Computed values

RhMnSi (Pnma)
functional: PBE
total magnetization: 3.49 μB per formula unit

Ni₅Fe (Cmmm)
functional: PBEsol
total magnetization: 5.87 μB per formula unit

LaPt (Cmcm)
functional: r²SCAN
total magnetization: 0.00 μB per formula unit

BiAgO₂ (P2₁/m)
functional: vdW-DF3-opt2
total magnetization: 0.00 μB per formula unit

Ni₆PtFe₅ (Immm)
functional: WC
remark: another spin order may be lower
total magnetization: 17.83 μB per formula unit

AlNaK₂F₆ (Fm3̄m)
functional: PBE0
total magnetization: 0.00 μB per formula unit

CrBrI2 (Amm2)
functional: HSE06
remark: not the ground state
total magnetization: 3.0 μB per formula unit

WS2 (P-6m2)
functional: r2SCAN+rVV10
total magnetization: 0.00 μB per formula unit

ZrZnO₃ (R3̄c)
functional: r2SCAN+rVV10
total magnetization: 0.00 μB per formula unit

Mg2MnTiN4 (P2/m)
functional: r²SCAN
total magnetization: 0.00 μB per formula unit

FeRuSr₂O₆ (P4/mmm)
functional: r2SCAN+rVV10
remark: doubtful; other calculations of this phase find no net moment
total magnetization: 7.01 μB per formula unit

CrI₂ (P2₁)
functional: vdW-DF-C09
total magnetization: 0.00 μB per formula unit

GaFe₅ (C2/m)
functional: r²SCAN
total magnetization: 12.59 μB per formula unit

FeNiGe (P63/mmc)
functional: r²SCAN
total magnetization: 0.00 μB per formula unit

Ge₃Ta₄O₁₆ (I4̄3m)
functional: HSE06
total magnetization: 0.00 μB per formula unit

RhAcSi₃ (Cmmm)
functional: r²SCAN
total magnetization: 0.00 μB per formula unit